Calculated properties

Q: What does VASP (PBE+U) give for Cd in a 250 nm thick Ga14In22N36 layer doped to 1 × 10¹⁷ cm⁻³?
A: The η is 15.0 %.